First-principles data

We ran r2SCAN and r2SCAN+rVV10 on Cd4ZnSe5 (R3m) (remark: signs depend on the cell's orientation) and found that its r33^ion is -0.62 pm/V, its r22^ion is 0.58 pm/V, its r51^ion is 0.42 pm/V and its r13^ion is 0.24 pm/V.

When MgHg2S3 (Cmc21, #36) is calculated with r2SCAN and r2SCAN+rVV10 (remark: signs depend on the cell's orientation), the r33^ion is -6.80 pm/V, the r23^ion is 3.75 pm/V, the r42^ion is 2.31 pm/V, the r51^ion is 2.22 pm/V and the r13^ion is 1.90 pm/V.

When ZnSnAsP (Cc) is calculated with DFT-r2SCAN (remark: signs depend on the cell's orientation), the r23^ion is 0.77 pm/V, the r13^ion is -0.83 pm/V, the r42^ion is 0.86 pm/V, the r51^ion is -0.87 pm/V, the r11^ion is 0.26 pm/V and the r33^ion is -0.03 pm/V.

When 21R-SiC is calculated with DFT-r2SCAN (remark: signs depend on the cell's orientation), the r33^ion is 0.66 pm/V, the r13^ion is -0.25 pm/V, the r51^ion is -0.25 pm/V and the r22^ion is 0.05 pm/V.

When SbO(AsO4) (P212121, #19) is calculated with DFT-r2SCAN (remark: signs depend on the cell's orientation), the r63^ion is -0.40 pm/V, the r52^ion is 0.34 pm/V and the r41^ion is 0.18 pm/V.

When YSi3N5 (P212121) is calculated with DFT-r2SCAN (remark: signs depend on the cell's orientation), the r63^ion is -0.51 pm/V, the r52^ion is -0.05 pm/V and the r41^ion is -0.12 pm/V.

When BiZn2ScO6 (R3, #146) is calculated with DFT-r2SCAN (remark: signs depend on the cell's orientation), the r13^ion is 4.31 pm/V, the r51^ion is 1.86 pm/V, the r22^ion is 0.23 pm/V, the r41^ion is -0.39 pm/V, the r11^ion is 0.03 pm/V and the r33^ion is 0.25 pm/V.

We ran DFT-r2SCAN on Cu3SbS3 (P212121) (remark: signs depend on the cell's orientation) and found that its r41^ion is 0.40 pm/V, its r63^ion is 0.22 pm/V and its r52^ion is 0.01 pm/V.

When YScV2O8 (I-4m2, #119) is calculated with DFT-r2SCAN (remark: signs depend on the cell's orientation), the r13^ion is 3.73 pm/V and the r51^ion is 1.28 pm/V.

When ZnBeTe2 (R3m, #160) is calculated with r2SCAN and r2SCAN+rVV10 (remark: signs depend on the cell's orientation), the r33^ion is 0.25 pm/V, the r22^ion is -0.25 pm/V, the r51^ion is -0.12 pm/V and the r13^ion is -0.28 pm/V.

When Zn2NF (I-42d) is calculated with DFT-r2SCAN (remark: signs depend on the cell's orientation), the r41^ion is 3.82 pm/V and the r63^ion is 3.69 pm/V.

We ran DFT-r2SCAN on ordered Ga0.75Al0.25P (P-43m, #215) (remark: signs depend on the cell's orientation) and found that its r41^ion is 0.51 pm/V.

When ordered Mg0.25Cd0.25Zn0.5O (I-42m, #121) is calculated with DFT-r2SCAN (remark: signs depend on the cell's orientation), the r41^ion is 0.16 pm/V and the r63^ion is 0.05 pm/V.

When LiSi2N3 (Cmc21, #36) is calculated with DFT-r2SCAN (remark: signs depend on the cell's orientation), the r33^ion is -0.81 pm/V, the r42^ion is 0.29 pm/V, the r23^ion is 0.29 pm/V, the r51^ion is 0.30 pm/V and the r13^ion is 0.31 pm/V.

We ran DFT-r2SCAN on Zn3BeS4 (P-43m, #215) (remark: signs depend on the cell's orientation) and found that its r41^ion is -0.22 pm/V.

When MgS (R3m, #160) is calculated with DFT-r2SCAN (remark: signs depend on the cell's orientation), the r33^ion is 1.29 pm/V, the r13^ion is -0.49 pm/V, the r51^ion is -0.42 pm/V and the r22^ion is 0.12 pm/V.

We ran r2SCAN and r2SCAN+rVV10 on SrSn3S4 (Pm, #6) (remark: signs depend on the cell's orientation) and found that its r33^ion is 10.8 pm/V, its r62^ion is -3.71 pm/V, its r23^ion is -3.98 pm/V, its r11^ion is -2.24 pm/V, its r31^ion is -1.90 pm/V and its r53^ion is -1.79 pm/V.

When ordered Mg0.5Hg0.25Zn0.25S (I-42m, #121) is calculated with DFT-r2SCAN (remark: signs depend on the cell's orientation), the r63^ion is 2.60 pm/V and the r41^ion is 1.21 pm/V.

When ZnInGaSe4 (I-4, #82) is calculated with r2SCAN and r2SCAN+rVV10 (remark: signs depend on the cell's orientation), the r63^ion is -0.85 pm/V, the r41^ion is -0.05 pm/V, the r51^ion is 0.11 pm/V and the r13^ion is -0.02 pm/V.

We ran r2SCAN and r2SCAN+rVV10 on KZnAs (P-6m2, #187) (remark: signs depend on the cell's orientation) and found that its r22^ion is 1.15 pm/V.

We ran DFT-r2SCAN on CaLa2S4 (I-42d) (remark: signs depend on the cell's orientation) and found that its r41^ion is -0.28 pm/V and its r63^ion is -0.23 pm/V.

When chalcopyrite InAlAs2 (I-42d) is calculated with r2SCAN and r2SCAN+rVV10 (remark: signs depend on the cell's orientation), the r63^ion is 0.39 pm/V and the r41^ion is 0.70 pm/V.

We ran r2SCAN and r2SCAN+rVV10 on Ga2Te2S (Imm2, #44) (remark: signs depend on the cell's orientation) and found that its r51^ion is 1.43 pm/V, its r13^ion is 0.76 pm/V, its r23^ion is -0.28 pm/V, its r42^ion is 0.33 pm/V and its r33^ion is 0.19 pm/V.

When LaP2 (Cc, #9) is calculated with DFT-r2SCAN (remark: signs depend on the cell's orientation), the r11^ion is -0.22 pm/V, the r33^ion is -0.88 pm/V, the r42^ion is -0.14 pm/V, the r62^ion is 0.36 pm/V, the r23^ion is -0.33 pm/V and the r21^ion is 0.19 pm/V.

We ran DFT-r2SCAN on half-Heusler TiNiSn (remark: signs depend on the cell's orientation) and found that its r41^ion is -0.73 pm/V.

When BaLa2Ge2S8 (Cc) is calculated with r2SCAN and r2SCAN+rVV10 (remark: signs depend on the cell's orientation), the r11^ion is 0.09 pm/V, the r31^ion is 0.77 pm/V, the r13^ion is -0.42 pm/V, the r33^ion is -0.42 pm/V, the r21^ion is 0.18 pm/V and the r62^ion is 0.16 pm/V.

We ran DFT-r2SCAN on α-quartz SiO2 (P3221) (remark: signs depend on the cell's orientation) and found that its r11^ion is -0.04 pm/V and its r41^ion is -0.07 pm/V.

We ran r2SCAN and r2SCAN+rVV10 on SiNF (Pmn21, #31) (remark: signs depend on the cell's orientation) and found that its r13^ion is 0.61 pm/V, its r51^ion is 0.38 pm/V, its r23^ion is 0.25 pm/V and its r42^ion is 0.00 pm/V.

We ran DFT-r2SCAN on HfTi2Ni4Sb4 (I-42m, #121) (remark: signs depend on the cell's orientation) and found that its r41^ion is -0.43 pm/V and its r63^ion is -0.50 pm/V.

When Ag2CuVTe4 (P-42m, #111) is calculated with r2SCAN and r2SCAN+rVV10 (remark: signs depend on the cell's orientation), the r41^ion is 0.79 pm/V and the r63^ion is 0.18 pm/V.

When ordered YAgSe0.5S1.5 (Cm, #8) is calculated with DFT-r2SCAN (remark: signs depend on the cell's orientation), the r33^ion is 1.07 pm/V, the r51^ion is 0.93 pm/V, the r11^ion is 0.43 pm/V, the r13^ion is 0.84 pm/V, the r53^ion is -0.20 pm/V and the r42^ion is -0.80 pm/V.

We ran r2SCAN and r2SCAN+rVV10 on TlSbP2S6 (P21) (remark: signs depend on the cell's orientation) and found that its r22^ion is -5.23 pm/V, its r61^ion is -4.59 pm/V, its r12^ion is -3.75 pm/V, its r52^ion is 2.19 pm/V, its r41^ion is 1.76 pm/V and its r63^ion is 1.27 pm/V.